First-principles data

crystal & symmetry & theory & MLIP ratio of the top to the bottom of the first phonon gap (1 if gapless) & zero-point energy from a machine-learned potential [meV atom⁻¹] & vibrational entropy at 298 K from a machine-learning potential [J/(mol K)] \\
\hline
Zn4HfN4 & Cmcm & PET-MAD, harmonic, on a structure that the potential relaxed and DFT didn't & 1.23 & 58.2 & 207.9 \\
NiTi2V2N3 & Cmcm & PET-OMat, harmonic, on a structure that the potential relaxed and DFT didn't & 1.4 & 65.0 & 152.8 \\
TeS2O8 & C2 & a learned potential, harmonic, on a structure that the potential relaxed and DFT didn't & 1.02 & 94.7 & 202 \\
BiAl3O6 & Cmc2_1 & PET-MAD, harmonic, on a structure that the potential relaxed and DFT didn't & 1.04 & 80.6 & 156 \\
Ba6V4SeS15 & R3c & a learned potential, harmonic, on a structure that the potential relaxed and DFT didn't & 1.07 & 36.7 & 900 \\
HfWO5 & P-1 & PET-MAD, harmonic, on a structure that the potential relaxed and DFT didn't & 1 & 69.6 & 138.6 \\
Na5Mn2AlF12 & P2_1/c & a learned potential, harmonic, on a structure that the potential relaxed and DFT didn't & 1.02 & 48.5 & 506 \\
Zr3Be3Si2B & P-62m & a learned potential, harmonic, on a structure that the potential relaxed and DFT didn't & 1.23 & 70.3 & 153.9 \\
NaCa2GdFe4Ti8O24 & Pmm2 & a learned potential, harmonic, on a structure that the potential relaxed and DFT didn't & 1 & 66.0 & 752 \\
Ba3WInP4 & C2/c & PET-MAD, harmonic, on a structure that the potential relaxed and DFT didn't & 1.03 & 29.6 & 349.2 \\
FeVO4 & C2/m & a learned potential, harmonic, on a structure that the potential relaxed and DFT didn't & 1.03 & 73.1 & 106.2 \\
Mg2VSe4F & P2_1/m & PET-OMat, harmonic, on a structure that the potential relaxed and DFT didn't & 1.24 & 41.8 & 237.6 \\
TaCo2As3 & P-6m2 & PET-OMat, harmonic, on a structure that the potential relaxed and DFT didn't & 1 & 30.2 & 204.0 \\
La4AsO2 & Cmcm & PET-OMat, harmonic, on a structure that the potential relaxed and DFT didn't & 1.08 & 27.4 & 261.1 \\
LiVO3 (lithium metavanadate) & R3c & a learned potential, harmonic, on a structure that the potential relaxed and DFT didn't & 1.28 & 77.2 & 77.0 \\
Nb2Ge & Fddd & a learned potential, harmonic, on a structure that the potential relaxed and DFT didn't & 1 & 34.6 & 91.2 \\
LaYMgO4 & Pnma & PET-MAD, harmonic, on a structure that the potential relaxed and DFT didn't & 1 & 56.6 & 153.3 \\
Y2Si & P-62m & PET-OMat, harmonic, on a structure that the potential relaxed and DFT didn't & 1.22 & 27.9 & 108.3 \\
Ca3Zr4As3 & Cmcm & PET-MAD, harmonic, on a structure that the potential relaxed and DFT didn't & 1 & 28.3 & 345 \\
CsInTe2 & C2/c & a learned potential, harmonic, on a structure that the potential relaxed and DFT didn't & 1.41 & 16.3 & 211.6 \\
Cu2MoO5 & C2/m & a learned potential, harmonic, on a structure that the potential relaxed and DFT didn't & 1.16 & 67.4 & 176.8 \\
LaPd2Al2 & P4/nmm & a learned potential, harmonic, on a structure that the potential relaxed and DFT didn't & 1.62 & 30.5 & 180.5 \\
Ba4NiO5 & P4/nmm & a learned potential, harmonic, on a structure that the potential relaxed and DFT didn't & 1.01 & 38.1 & 312 \\
TaCN3 & P6_3/m & PET-MAD, harmonic, on a structure that the potential relaxed and DFT didn't & 1.05 & 111.5 & 69.5 \\